- trigonal Ca3Al3SbSi2O14 (space group P321): DFT (r2SCAN) Al 3p PDOS per atom integrated over occupied states 0.7, Al 3p-band center vs. VBM (occupied states) -3.44 eV, Sb 5s PDOS per atom integrated over occupied states 0.7, Sb 5s-band center vs. VBM (occupied states) -7.49 eV, Sb 5p PDOS per atom integrated over occupied states 1.1, Sb 5p-band center vs. VBM (occupied states) -4.26 eV
- hexagonal La-Co-Zn compound La6CoZn2 (space group P-62m): DFT (r2SCAN) La 5d PDOS per atom integrated over occupied states 2.5, occupied La 5d band center relative to the Fermi level -1.17 eV, La 4f PDOS per atom integrated over occupied states 0.1, occupied La 4f band center relative to the Fermi level -0.90 eV, Co 3d PDOS per atom integrated over occupied states 7.9, occupied Co 3d band center relative to the Fermi level -1.51 eV
- triclinic Na2B2O4(OH)4·6H2O (space group P-1): r2SCAN+rVV10 H 1s PDOS per atom integrated over occupied states 0.4, H 1s-band center vs. VBM (occupied states) -6.82 eV, B 2p PDOS per atom integrated over occupied states 1.0, B 2p-band center vs. VBM (occupied states) -5.85 eV, O 2p PDOS per atom integrated over occupied states 4.8, O 2p-band center vs. VBM (occupied states) -3.64 eV
- tetragonal Ba2Sb4SiS10 (space group P4_2/mbc): r2SCAN+rVV10 Ba 5p PDOS per atom integrated over occupied states 6.0, Ba 5p-band center vs. VBM (occupied states) -12.27 eV, Sb 5s PDOS per atom integrated over occupied states 1.8, Sb 5s-band center vs. VBM (occupied states) -8.19 eV, Sb 5p PDOS per atom integrated over occupied states 2.4, Si 3p PDOS per atom integrated over occupied states 2.2
- Fe2(C2O4)(HPO4)2·4H2O (space group P21/c): r2SCAN+U+rVV10 Fe 3d PDOS per atom integrated over occupied states 5.6, Fe 3d-band center vs. VBM (occupied states) -5.57 eV, H 1s PDOS per atom integrated over occupied states 0.4, H 1s-band center vs. VBM (occupied states) -7.03 eV, C 2p PDOS per atom integrated over occupied states 1.8, C 2p-band center vs. VBM (occupied states) -6.34 eV
- tetragonal Ni-Cu compound Ni3Cu (space group I4/mmm): DFT (r2SCAN) Ni 3d PDOS per atom integrated over occupied states 8.8, occupied Ni 3d band center relative to the Fermi level -2.12 eV, Cu 3d PDOS per atom integrated over occupied states 9.7, occupied Cu 3d band center relative to the Fermi level -3.12 eV
- ZrAsO4 (space group Cm): DFT (r2SCAN) O 2p PDOS per atom integrated over occupied states 4.9, O 2p-band center vs. VBM (occupied states) -2.50 eV
- monoclinic CrFeGe2 (chromium iron germanide) (space group P2_1): DFT (r2SCAN) Ge 4p PDOS per atom integrated over occupied states 2.8, occupied Ge 4p band center relative to the Fermi level -4.19 eV
- MnCo2 (space group Cmcm): DFT (r2SCAN) Mn 3d PDOS per atom integrated over occupied states 5.8, occupied Mn 3d band center relative to the Fermi level -2.15 eV, Co 3d PDOS per atom integrated over occupied states 7.7, occupied Co 3d band center relative to the Fermi level -2.72 eV
- Tl2SnCl2F4 (space group C2/m): r2SCAN+rVV10 Sn 5p PDOS per atom integrated over occupied states 0.8, Sn 5p-band center vs. VBM (occupied states) -4.26 eV, Cl 3p PDOS per atom integrated over occupied states 5.4, Cl 3p-band center vs. VBM (occupied states) -1.86 eV, F 2p PDOS per atom integrated over occupied states 5.6, F 2p-band center vs. VBM (occupied states) -3.08 eV
- monoclinic LaMnF5 (lanthanum manganese fluoride) (space group C2/c): r2SCAN+U F 2p PDOS per atom integrated over occupied states 5.6, F 2p-band center vs. VBM (occupied states) -4.23 eV
- tetragonal K2TlAlO4 (potassium thallium aluminum oxide) (space group I-4): DFT (r2SCAN) Al 3p PDOS per atom integrated over occupied states 0.7, Al 3p-band center vs. VBM (occupied states) -2.20 eV, O 2p PDOS per atom integrated over occupied states 5.1, O 2p-band center vs. VBM (occupied states) -1.35 eV
- tetragonal Sc-Zr-Pt compound Sc3ZrPt12 (space group P4/mmm): DFT (r2SCAN) Sc 3d PDOS per atom integrated over occupied states 1.8, occupied Sc 3d band center relative to the Fermi level -3.12 eV, Zr 4d PDOS per atom integrated over occupied states 2.9, occupied Zr 4d band center relative to the Fermi level -3.71 eV, Pt 5d PDOS per atom integrated over occupied states 9.0, occupied Pt 5d band center relative to the Fermi level -3.43 eV
- rhombohedral CaBiO3 (calcium bismuth oxide) (space group R-3): DFT (r2SCAN) Bi 6s PDOS per atom integrated over occupied states 1.5, occupied Bi 6s band center relative to the Fermi level -9.20 eV, Bi 6p PDOS per atom integrated over occupied states 1.2, occupied Bi 6p band center relative to the Fermi level -4.85 eV, O 2p PDOS per atom integrated over occupied states 5.1, occupied O 2p band center relative to the Fermi level -3.21 eV
- Ta2FeAl3 (space group P63/mmc): DFT (r2SCAN) Ta 5d PDOS per atom integrated over occupied states 4.1, occupied Ta 5d band center relative to the Fermi level -2.07 eV, Fe 3d PDOS per atom integrated over occupied states 6.8, occupied Fe 3d band center relative to the Fermi level -2.36 eV, Al 3p PDOS per atom integrated over occupied states 2.4, occupied Al 3p band center relative to the Fermi level -3.94 eV
- monoclinic NaMo2O2Cl6 (space group C2/m): r2SCAN+U+rVV10 Mo 4d PDOS per atom integrated over occupied states 3.9, occupied Mo 4d band center relative to the Fermi level -4.21 eV, O 2p PDOS per atom integrated over occupied states 4.7, occupied O 2p band center relative to the Fermi level -4.63 eV, Cl 3p PDOS per atom integrated over occupied states 5.4, occupied Cl 3p band center relative to the Fermi level -2.87 eV